r2SCAN predicts that BaRh2In5 [Immm, no. 71] has a bulk elastic modulus of 61 GPa.

r²SCAN with HSE06 band edges gives a F dopant on a S site in Ag2B2SeS3 [C2, no. 5] (growth environment most conducive to this defect, lattice site 4c (0.26, 0.22, 0.35)) an E_form at the VBM (q = +1) of -0.17 eV, an E_form at the VBM (q = 0) of 1.32 eV and an E_form at the VBM (q = -1) of 3.67 eV.

PBEsol predicts that In2Ga2NSb3 [P3m1, no. 156] has a lowest Γ-point phonon frequency excluding acoustic modes (imaginary reported as negative) of -131.4 cm⁻¹.

r2SCAN predicts that TaVB4 [Immm, no. 71] has a CIELAB lightness L* of 84, a CIELAB a* (+ red, − green) of 0.00, a colour coordinate b* of 14 and a CIELAB chroma C* of 14.

r2SCAN gives Ti2VWC4 [I-4m2] a mean atomic volume of 10 Å^3/atom.

r²SCAN+rVV10 predicts that Ba6SbS4 [Cmcm, no. 63] has a total spin magnetic moment with spin-orbit coupling of 0.96 μB per formula unit.

GFN1-xTB (tight binding) gives silver tetraiodozincate [I-4, no. 82] a lowest Γ-point phonon frequency excluding acoustic modes (imaginary reported as negative) of 40.28 cm⁻¹.

r2SCAN predicts that Sc2Pt2GeSi3 [Cm, no. 8] has an interband contribution to ε2 at 0.5 eV of 25, an interband contribution to ε2 at 0.75 eV of 25, an interband contribution to ε2 at 1 eV of 31, an interband contribution to ε2 at 1.25 eV of 29, an interband contribution to ε2 at 1.5 eV of 27 and an interband contribution to ε2 at 2 eV of 23.

r2SCAN predicts that Co5Cu [Amm2] has a Vzz at the Cu nucleus of -0.33 ×10²¹ V/m², a quadrupole asymmetry parameter for copper of 0.55, a Cu NQCC (absolute value) of 1.73 MHz and a highest nuclear quadrupole resonance frequency of copper of 0.909 MHz.

r²SCAN+U predicts that Ni2Fe3Nb(PO4)6 [R3, no. 146] has a NV (300 K) of 2e+20 cm⁻³, a VB1–VB2 splitting in the spin channel of the VBM of 0.01 eV and an energy spacing ΔE between the α- and β-spin valence-band tops of 0.01 eV.

r²SCAN+U+rVV10 shifted to the HSE06 gap predicts that Tl2MnPdBr6 [C2/m, no. 12] has a long-wavelength refractive index of 2.39, an optical dielectric constant of 5.70, an index of refraction n for 589 nm light of 2.71, a Δn (long-wavelength limit) of 0.352, a birefringence value (Δn) at λ = 589 nm of 0.650 and an absorption threshold for vertical transitions at α = 1 μm⁻¹ of 1.97 eV.

r2SCAN predicts that AgZn7Al12 [R-3, no. 148] has an interband contribution to ε2 at 3 eV of 6.1 and an interband contribution to ε2 at 5 eV of 1.5.